Simulation summary

monoclinic Ca2LaYTe4 [P2/m, no. 10]; r²SCAN+rVV10; plasma energy 3.66 eV; √⟨v_F²⟩ 6.04 ×10⁵ m/s; product of electrical resistivity ρ and carrier mean free path λ 23.1 ×10⁻¹⁶ Ω m²; ħω_p,min 3.06 eV; plasma frequency along the direction where it is highest 3.98 eV; ρλ along the most favorable axis 19.9 ×10⁻¹⁶ Ω m²
monoclinic ordered In0.25Ga0.75N [Cm, no. 8], O_N, crystallographic site 2a located at 0.43, 0, 0.74; DFT-HSE06 (remark: further charges may be stable); trap level E_t − E_v (+1/0) 2.16 eV; trap depth E_c − E_t (+1/0) 0.02 eV